Simulation summary

K4IF3 (Pm-3m) / DFT-PBEsol / mh* (harmonic average over directions): 1.343 m_e / modulus of rigidity (Hill average): 10.52 GPa / aggregate Young's modulus Y (VRH): 26.62 GPa / largest normal-mode wavenumber at the simulation cell's Brillouin-zone center: 255.1 cm⁻¹ / Voigt-Reuss-Hill Poisson ratio ν_VRH: 0.265 / vL (polycrystal): 3.620 km s⁻¹
3C-SiC (F-43m), +0.75% uniaxial strain along [110] / PW91 / mh* (harmonic average over directions): 0.499 m_e; vs measured: unstrained SiC (3C, F-43m): hole mass 0.45 m_e